Simulation summary

compound & symmetry & case & functional & remark & result \\
\hline
BiInO3 & Pnma & Bi vacancy, in the growth that favours it most & r2SCAN with HSE06 band edges & further charges may be stable; The perfect crystal gains by a distortion that a defect or a carrier set off in another calculation, so it is probably unstable at 0 K, and these numbers are for the undistorted form & defect formation energy of the +1 charge state for EF at the valence band edge 2.77 eV; defect formation energy of the -1 charge state for EF at the valence band edge 4.43 eV; defect formation energy of the -3 charge state for EF at the valence band edge 6.29 eV \\
orthorhombic Ca3InP3 & Pnma, no. 62 & lithium substituting for calcium (Li_Ca), site 4c at 0.27 0.25 0.29, in the growth that favours it most & r2SCAN with HSE06 band edges & further charges may be stable & defect formation energy of the 0 charge state for EF at the valence band edge 1.17 eV; defect formation energy of the -1 charge state for EF at the valence band edge 1.30 eV \\
monoclinic CuZnGaSe3 & Cm, no. 8 & vacancy on the selenium sublattice (V_Se), site 2a at 0.5 0 0.76, in the growth that favours it most & r2SCAN with HSE06 band edges & further charges may be stable & defect formation energy of the +2 charge state for EF at the valence band edge 1.78 eV; defect formation energy of the 0 charge state for EF at the valence band edge 2.12 eV \\
Hf3GeO8 & P-43m & F on O's site, site 4e at 0.7 0.7 0.7, in the growth that favours it most & r2SCAN with HSE06 band edges & - & defect formation energy of the +1 charge state for EF at the valence band edge -3.01 eV \\
orthorhombic La3AlO6 & Cmc2_1, no. 36 & magnesium substituting for aluminum (Mg_Al), in the growth that favours it most & r2SCAN with HSE06 band edges & - & defect formation energy of the +1 charge state for EF at the valence band edge 1.46 eV; defect formation energy of the 0 charge state for EF at the valence band edge 1.50 eV; defect formation energy of the -1 charge state for EF at the valence band edge 2.48 eV \\
ScInS2 & R-3m & Zr on Sc's site, in the growth that favours it most & r2SCAN with HSE06 band edges & - & defect formation energy of the +1 charge state for EF at the valence band edge -0.54 eV; defect formation energy of the 0 charge state for EF at the valence band edge 0.29 eV \\
SrCa2P2 & P-3m1 & interstitial P, in the growth that favours it most & r2SCAN+rVV10 with HSE06 band edges & further charges may be stable & defect formation energy of the -3 charge state for EF at the valence band edge 7.36 eV \\
monoclinic Cu2CdSnTeSe3 & Cm, no. 8 & nitrogen substituting for selenium (N_Se), site 2a at 0.88 0 0.77, in the growth that favours it most & r2SCAN+rVV10 with HSE06 band edges & - & defect formation energy of the 0 charge state for EF at the valence band edge 3.08 eV; defect formation energy of the -1 charge state for EF at the valence band edge 3.11 eV \\
orthorhombic Al2GeO4F2 & Pnma, no. 62 & sulfur substituting for fluorine (S_F), in the growth that favours it most & r2SCAN with HSE06 band edges & further charges may be stable & defect formation energy of the +3 charge state for EF at the valence band edge -1.65 eV; defect formation energy of the +1 charge state for EF at the valence band edge 1.47 eV; defect formation energy of the 0 charge state for EF at the valence band edge 3.73 eV; defect formation energy of the -1 charge state for EF at the valence band edge 7.65 eV \\
Cs2NaErCl6 & Fm-3m & Ho on Na's site, in the growth that favours it most & r2SCAN+rVV10 with HSE06 band edges & - & defect formation energy of the +2 charge state for EF at the valence band edge -8.66 eV; defect formation energy of the +1 charge state for EF at the valence band edge -3.70 eV; defect formation energy of the 0 charge state for EF at the valence band edge 2.03 eV; defect formation energy of the -1 charge state for EF at the valence band edge 8.27 eV; defect formation energy of the -2 charge state for EF at the valence band edge 15.26 eV; defect formation energy of the -3 charge state for EF at the valence band edge 22.61 eV \\
orthorhombic RbOH·H2O & Cmc2_1, no. 36 & strontium substituting for rubidium (Sr_Rb), in the growth that favours it most & r2SCAN with HSE06 band edges & - & defect formation energy of the +1 charge state for EF at the valence band edge -2.49 eV; defect formation energy of the 0 charge state for EF at the valence band edge 3.50 eV; defect formation energy of the -1 charge state for EF at the valence band edge 9.88 eV \\
delafossite CuInO2 & R-3m & interstitial Cu, in the growth that favours it most & r2SCAN with HSE06 band edges & - & defect formation energy of the +1 charge state for EF at the valence band edge 0.67 eV; defect formation energy of the 0 charge state for EF at the valence band edge 2.25 eV \\